crystal	space group	functional	remark	result
HfGaAl	Imma	r2SCAN	-	unit cell volume 200.7 Å³; number of formula units Z 4
tetragonal RuCoGeAl	P4mm, no. 99	MACE-MPA-0 (machine-learned potential)	-	unit-cell volume 50.81 Å³; number of atoms in the cell 4; volume per atom 12.70 Å³
orthorhombic YCr<sub>5</sub>Fe<sub>7</sub>	Imm2, no. 44	PBE	-	conventional cell volume 324.2 Å³; number of atoms in the cell 26; volume per atom 12.47 Å³
tetragonal Ti<sub>5</sub>WZn<sub>2</sub>	I4/mmm, no. 139	HSE06	-	volume of the conventional unit cell (16 atoms) 257.9 Å³; volume per atom 16.12 Å³
cubic Co<sub>3</sub>InN	Pm-3m, no. 221	RPBE	-	volume of the conventional unit cell (Z = 1) 58.48 Å³; volume per atom 11.70 Å³
TlSe-type InGaSe2	I4/mcm	PBEsol	-	unit cell volume 392.7 Å³; number of atoms in the cell 16
orthorhombic C<sub>2</sub>H<sub>3</sub>P	Cmc2<sub>1</sub>, no. 36	r²SCAN+D3(BJ)	doubtful: two programs disagree under rVV10	unit cell volume (24 atoms) 317.1 Å³
KNbO3	Pm-3m	LDA	-	unit cell volume 61.96 Å³; number of atoms in the cell 5
orthorhombic NiSi	Pmmn, no. 59	MACE-MPA-0 (machine-learned potential)	doubtful: it relaxed to a cell whose proportions differ from the given one's by over 8%	unit-cell volume (Z = 2) 46.13 Å³
rutile SnO<sub>2</sub>	P4<sub>2</sub>/mnm, no. 136	PBE	-	conventional cell volume 75.47 Å³; number of atoms in the cell 6
monoclinic RbBeAs	P2<sub>1</sub>/m, no. 11	r²SCAN+rVV10	-	unit cell volume (6 atoms) 164.9 Å³
monoclinic W<sub>2</sub>MoSi<sub>6</sub>	C2/m, no. 12	PBEsol	-	unit cell volume (Z = 2) 240.9 Å³
trigonal SnSbTe	P3m1, no. 156	r2SCAN	-	unit cell volume 393.7 Å³; number of formula units Z 4; volume per atom 32.81 Å³
monoclinic InTe<sub>2</sub>	C2/m, no. 12	r²SCAN+rVV10	-	cell volume V (Z = 4) 442.7 Å³
1T-HfS<sub>2</sub>	P-3m1, no. 164	LDA	-	volume of the unit cell 62.22 Å³; number of atoms in the cell 3
cubic Li<sub>6</sub>SiO<sub>4</sub>Cl<sub>2</sub>	F-43m, no. 216	r²SCAN+rVV10	-	cell volume V 631.3 Å³; number of formula units Z 4; volume per atom 12.14 Å³
monoclinic Sr<sub>2</sub>NbSbO<sub>7</sub>	Cm, no. 8	SevenNet-l3i5 (machine-learned potential)	-	cell volume V (44 atoms) 639.4 Å³
monoclinic MgGe<sub>2</sub>HgTe<sub>4</sub>	P2/m, no. 10	PET-OMat-S (machine-learned potential)	-	unit cell volume 221.9 Å³; number of formula units Z 1
monoclinic Fe<sub>3</sub>Co<sub>2</sub>	C2/m, no. 12	EAM (force field)	-	unit cell volume (10 atoms) 114.2 Å³
tetragonal Ba<sub>3</sub>LaO<sub>4</sub>	I4/mmm, no. 139	r2SCAN	-	unit cell volume 320.5 Å³; number of formula units Z 2
Sr2GaO3H	I4mm	r2SCAN	-	volume of the conventional unit cell 190.9 Å³; number of formula units Z 2; volume per atom 13.64 Å³
Sc3TaN4	P63/mmc	r2SCAN	-	volume of the unit cell 175.8 Å³; number of atoms in the cell 16; volume per atom 10.99 Å³
trigonal Ag<sub>2</sub>InAlO<sub>4</sub>	P3, no. 143	r2SCAN	-	volume of the unit cell 1030 Å³; number of atoms in the cell 80; volume per atom 12.88 Å³
HfZrFe4	P-3m1	r2SCAN	-	cell volume 177.2 Å³; number of formula units Z 2